Calculated properties

orthorhombic FrAlH2 (Cmcm)
functional: r2SCAN
distance to the convex hull: 9 meV/atom
calculated density: 4.19 g/cc
DFT+SOC formation energy: -0.227 eV atom⁻¹

orthorhombic Ba2OF2 (Ibam)
functional: r2SCAN
distance to the convex hull: 75 meV/atom
cohesive energy (E_coh): 5.27 eV atom⁻¹
calculated density: 4.62 g/cc

orthorhombic Na3SrEu2Bi3 (Amm2)
functional: r2SCAN+rVV10
distance to the convex hull: 2 meV/atom
cohesive energy (E_coh): 2.85 eV atom⁻¹
calculated density: 6.26 g/cc
DFT+SOC formation energy: -0.860 eV atom⁻¹

Ba2La2Cu2Ti2O11 (P4/mmm)
functional: r2SCAN
distance to the convex hull: 0.0 meV/atom
cohesive energy (E_coh): 6.13 eV atom⁻¹
calculated density: 6.44 g/cc

hexagonal Ba(NO2)2·H2O (P6_5)
functional: r2SCAN
distance to the convex hull: 103 meV/atom
cohesive energy (E_coh): 4.17 eV atom⁻¹
calculated density: 3.22 g/cc
lab value: density = 3.173 g/cm³ (hexagonal, 293 K)

monoclinic SnW(PO4)2 (C2/m)
functional: r2SCAN+U
distance to the convex hull: 39 meV/atom
calculated density: 5.10 g/cc

orthorhombic CdNpO4 (Cmmm)
functional: r2SCAN
distance to the convex hull: 0.0 meV/atom
cohesive energy (E_coh): 5.28 eV atom⁻¹
calculated density: 8.15 g/cc
DFT+SOC formation energy: -2.517 eV atom⁻¹

orthorhombic Tl2VBr4 (Pbam)
functional: r2SCAN+U+rVV10
distance to the convex hull: 28 meV/atom
calculated density: 6.12 g/cc
DFT+SOC formation energy: -0.993 eV atom⁻¹

monoclinic NaPdF4 (P2_1/c)
functional: r2SCAN
distance to the convex hull: 11 meV/atom
cohesive energy (E_coh): 3.48 eV atom⁻¹
calculated density: 4.19 g/cc

Cu2SiSe3 (Cc)
functional: r2SCAN
distance to the convex hull: 19 meV/atom
cohesive energy (E_coh): 3.69 eV atom⁻¹
calculated density: 5.25 g/cc
lab value: density = 5.237 g/cm³ (β, monoclinic, X-ray density)

CsLiCeCl5 (C2/c)
functional: r2SCAN+U
distance to the convex hull: 47 meV/atom
calculated density: 2.75 g/cc

tetragonal Na2ZnSiTe4 (I-42m)
functional: r2SCAN+rVV10
distance to the convex hull: 29 meV/atom
cohesive energy (E_coh): 2.95 eV atom⁻¹
calculated density: 4.84 g/cc
DFT+SOC formation energy: -0.600 eV atom⁻¹